Task: estimate the DFT (PBE) result for P2-sodium cobalt oxide.
Answer: unit cell volume (Z = 2) 78.49 Å³ and volume per atom 9.811 Å³

Task: estimate the r2SCAN meta-GGA result for Sr6Mn2TiGe3O18 in No. 99.
Answer: unit cell volume 333.6 Å³, number of formula units Z 1 and volume per atom 11.12 Å³

Q: What does r2SCAN meta-GGA give for K2BaAu4 in No. 71?
A: The unit cell volume is 428.5 Å³, the number of atoms in the cell is 14 and the volume per atom is 30.61 Å³.

Q: What does DFT (PBEsol) give for YSc3Ni4Bi4 in No. 215?
A: The unit cell volume is 241.5 Å³, the number of formula units Z is 1 and the volume per atom is 20.13 Å³.

Task: estimate the r²SCAN+rVV10 result for YZn2Al2 in I4/mmm.
Answer: unit cell volume (Z = 2) 179.9 Å³

Q: What does r²SCAN+U give for MnPd3O4 in No. 65?
A: The unit cell volume (Z = 2) is 203.0 Å³ and the volume per atom is 12.69 Å³.

Task: estimate the HSE06 hybrid DFT result for ordered FeSbSe0.75S0.25 in No. 1.
Answer: unit cell volume 206.7 Å³, number of atoms in the cell 12 and volume per atom 17.22 Å³

Q: What does r²SCAN-L give for La3FeSb in No. 99?
A: The unit cell volume is 144.3 Å³, the number of atoms in the cell is 5 and the volume per atom is 28.86 Å³.

Task: estimate the r2SCAN meta-GGA result for Co3PdNi2 in No. 123.
Answer: unit cell volume 69.08 Å³, number of formula units Z 1 and volume per atom 11.51 Å³

Task: estimate the r2SCAN meta-GGA result for Cu3AlSe4 in No. 121.
Answer: unit cell volume (16 atoms) 334.7 Å³ and volume per atom 20.92 Å³

Q: What does rev-vdW-DF2 give for SnO (stannous oxide) in No. 225?
A: The unit cell volume is 136.8 Å³, the number of formula units Z is 4 and the volume per atom is 17.11 Å³.

Q: What does rVV10 give for C8H5NiS5 in No. 4?
A: The unit cell volume (38 atoms) is 524.8 Å³ and the volume per atom is 13.81 Å³.

Q: What does r2SCAN meta-GGA give for La12Fe6Sn in No. 204?
A: The unit cell volume (Z = 2) is 1099 Å³.

Task: estimate the DFT (PBEsol) result for Sc2YAlO6 in No. 148.
Answer: unit cell volume (hexagonal axes, 30 atoms) 349.9 Å³ and volume per atom 11.66 Å³

Q: What does DFT (PBEsol) give for Gd2GaAlO6 in Cm?
A: The unit cell volume (20 atoms) is 264.8 Å³.

Q: What does r²SCAN+rVV10 give for Tl3TaTe4 in No. 217?
A: The unit cell volume (Z = 2) is 569.1 Å³.